Calculations on Mg₅InGa (C2/m, no. 12) with DFT-r2SCAN yield a theoretical density of 3.38 g/cm³, a ΔE vs. competing phases of 2 meV/atom, an atomisation energy per atom of 2.10 eV atom⁻¹ and an electronic density of states at the Fermi level N(EF) of 0.34 per eV per atom.
Calculations on TaNbB2 (Amm2) with DFT-PBE yield a theoretical density of 10.75 g/cm³, a ΔE vs. competing phases of -3 meV/atom, an atomisation energy per atom of 7.72 eV atom⁻¹ and an electronic density of states at the Fermi level N(EF) of 0.24 per eV per atom.
Calculations on Cs2PbSnI6 (Fm-3m) with r²SCAN+rVV10 yield a theoretical density of 4.68 g/cm³, a ΔE vs. competing phases of 44 meV/atom and an atomisation energy per atom of 2.77 eV atom⁻¹.
Calculations on Te₂Cl (C2/m, no. 12) with DFT-r2SCAN yield a theoretical density of 4.68 g/cm³, a ΔE vs. competing phases of 33 meV/atom and an atomisation energy per atom of 2.23 eV atom⁻¹. Experimentally, Te2Cl (Pnma) has a density of 5.08 g/cm³ (single crystal, X-ray density, X-ray diffraction).
With DFT-r2SCAN, we obtain for Y₂MgRh (Fm-3m, no. 225) a theoretical density of 5.55 g/cm³, a ΔE vs. competing phases of 133 meV/atom, an atomisation energy per atom of 4.25 eV atom⁻¹ and an electronic density of states at the Fermi level N(EF) of 0.66 per eV per atom.
With DFT-r2SCAN, we obtain for Cs₄Cu₄S₅ (Cmmm, no. 65) a theoretical density of 4.49 g/cm³, an atomisation energy per atom of 3.35 eV atom⁻¹ and an electronic density of states at the Fermi level N(EF) of 0.59 per eV per atom.
Calculations on SrMgGe (Pnma) with DFT-PBE yield a theoretical density of 3.90 g/cm³, a ΔE vs. competing phases of 7 meV/atom, an atomisation energy per atom of 2.82 eV atom⁻¹ and an electronic density of states at the Fermi level N(EF) of 0.02 per eV per atom.
Calculations on LiUI₆ (C2, no. 5) with r²SCAN+rVV10 yield a theoretical density of 5.27 g/cm³, a ΔE vs. competing phases of 7 meV/atom and an atomisation energy per atom of 3.07 eV atom⁻¹.
Calculations on IrAl2 (P6422) with DFT-PBE yield a theoretical density of 9.43 g/cm³, a ΔE vs. competing phases of 119 meV/atom, an atomisation energy per atom of 5.41 eV atom⁻¹ and an electronic density of states at the Fermi level N(EF) of 0.40 per eV per atom.
Calculations on IrPtCu₂Zn₄ (P4/mmm, no. 123) with DFT-r2SCAN yield a theoretical density of 12.16 g/cm³, an atomisation energy per atom of 3.62 eV atom⁻¹ and an electronic density of states at the Fermi level N(EF) of 0.25 per eV per atom.
Calculations on HgS (Pnma, no. 62) with r²SCAN+rVV10 yield a theoretical density of 7.93 g/cm³, a ΔE vs. competing phases of 25 meV/atom and an atomisation energy per atom of 2.13 eV atom⁻¹. In experiments on HgS (phase not stated), the density is 8.1 g/cm³ (given as specific gravity) and the cohesive energy is 391 kJ/mol (heats of formation).
With r²SCAN+rVV10, we obtain for LiEuH₃ (Pm-3m, no. 221) a theoretical density of 5.30 g/cm³, a ΔE vs. competing phases of -11 meV/atom, an atomisation energy per atom of 2.84 eV atom⁻¹ and an electronic density of states at the Fermi level N(EF) of 0.05 per eV per atom.
With DFT-r2SCAN, we obtain for LuNi₂Ge₂ (I4/mmm, no. 139) a theoretical density of 9.43 g/cm³, a ΔE vs. competing phases of -46 meV/atom, an atomisation energy per atom of 4.93 eV atom⁻¹ and an electronic density of states at the Fermi level N(EF) of 0.59 per eV per atom.
With r²SCAN+rVV10, we obtain for BiSc₃O₄Cl₄ (Cmm2, no. 35) a theoretical density of 3.89 g/cm³, a ΔE vs. competing phases of 99 meV/atom and an atomisation energy per atom of 5.44 eV atom⁻¹.
Calculations on ScZrRhPd (F-43m, no. 216) with DFT-r2SCAN yield a theoretical density of 8.09 g/cm³, a ΔE vs. competing phases of 58 meV/atom, an atomisation energy per atom of 5.65 eV atom⁻¹ and an electronic density of states at the Fermi level N(EF) of 0.77 per eV per atom.
Calculations on MgCr2VO6 (R3) with DFT-PBE yield a theoretical density of 4.62 g/cm³, an atomisation energy per atom of 5.59 eV atom⁻¹ and an electronic density of states at the Fermi level N(EF) of 0.48 per eV per atom.